With hybrid DFT (HSE06), we obtain for hydrogen in an interstitial position (H_i) in CdS in P63mc (remark: further charges may be stable) a transition level above valence band (+1/-1) of 2.14 eV and a transition level below conduction band (+1/-1) of 0.05 eV.